First-principles data

- hexagonal Cu₆In₂SnSb (P6̄m2, No. 187): r2SCAN density 8.254 g/cc, mean NN distance 2.544 Å, a 4.340 Å, unit-cell edge length c 10.50 Å, mean Cu-site bond distance (CN = 11) 2.768 Å
- orthorhombic KCu₂NbSe₄ (Ama2, No. 40): r²SCAN+rVV10 density 4.72 g/cc, energy relative to competing phases -3 meV atom⁻¹, cohesion energy 4.18 eV/atom